Task: estimate the r2SCAN+U+rVV10 result for KNiAsCl6 (P312).
Answer: effective density of valence states at 300 K 8.1e+20 per cm³, distance to the next valence band of its spin 0.59 eV and distance to the valence top of the other spin 0.07 eV

Q: What does r2SCAN+U give for MgMn5Ti(PO4)6 (P1)?
A: The effective density of valence states at 300 K is 1e+21 per cm³, the distance to the next valence band of its spin is 0.48 eV and the distance to the valence top of the other spin is 0.70 eV.

Q: What does r2SCAN+U give for Ba5Co4MnO14 (P21)?
A: The effective density of valence states at 300 K is 3.7e+20 per cm³, the distance to the next valence band of its spin is 0.00 eV and the distance to the valence top of the other spin is 0.12 eV.

Q: What does r2SCAN+U+rVV10 give for Cu2MnBr4 (I-42m)?
A: The effective density of valence states at 300 K is 7.8e+19 per cm³, the distance to the next valence band of its spin is 0.00 eV and the distance to the valence top of the other spin is 0.16 eV.